Formula	Symmetry	Functional	Result	experiment
LaAgAu	Imm2	r2SCAN	average volume per atom 24.2 Å³ per atom	-
Li₃Bi intermetallic	P6₃/mmc	r2SCAN	mass density 4.53 g/cm3; decomposition energy ΔE_d (compound minus competing phases) -77 meV per atom; cohesive energy 2.39 eV atom⁻¹	Li3Bi (cubic, Fm-3m): density = 5.03 g/cm³ (X-ray)